Computed values

K$_2$CaCr$_2$O$_8$·2H$_2$O (P$\bar{1}$, triclinic) by r2SCAN + SOC → valence spin splitting 0.00 meV, valence spin splitting coefficient α 0.00 eV Å, conduction spin splitting 0.00 meV, conduction spin splitting coefficient α 0.00 eV Å
Ag1 Br2 Li1 (P3m1, trigonal) by r2SCAN + SOC → valence spin splitting 0.00 meV, conduction spin splitting 0.00 meV, conduction spin splitting coefficient α 0.07 eV Å
Na1 O6 Se2 Tl3 (P$\bar{3}$m1, trigonal) by r2SCAN + SOC → valence spin splitting 0.00 meV, valence spin splitting coefficient α 0.00 eV Å, conduction spin splitting 0.00 meV, conduction spin splitting coefficient α 0.00 eV Å
Ba2 P4 Rb4 Sn1 (Cc, monoclinic) by r2SCAN + SOC → valence spin splitting 0.00 meV, conduction spin splitting 0.00 meV
As1 Ca1 O4 Rb1 (Cmcm, orthorhombic) by r2SCAN + SOC → valence spin splitting 0.00 meV, valence spin splitting coefficient α 0.00 eV Å, conduction spin splitting 0.00 meV, conduction spin splitting coefficient α 0.00 eV Å
AgH2F3 (C2/c) by r2SCAN + SOC → valence spin splitting 0.00 meV, valence spin splitting coefficient α 0.00 eV Å, conduction spin splitting 0.00 meV, conduction spin splitting coefficient α 0.00 eV Å
Ba1 Ge1 O8 V2 (P$\bar{3}$, trigonal) by r2SCAN + SOC → valence spin splitting 0.00 meV, valence spin splitting coefficient α 0.00 eV Å, conduction spin splitting 0.00 meV, conduction spin splitting coefficient α 0.00 eV Å
As1 Cl6 K1 Zn1 (P312, trigonal) by r2SCAN + SOC → valence spin splitting 13 meV, conduction spin splitting 170 meV